First-principles data

When a (10-11) slab of NdCo12B6 [R-3m] (terminated by half a plane of Nd, with 2 Co beneath) is calculated with r2SCAN, the mean of the two principal surface stresses (tension positive) is 1.5 N/m.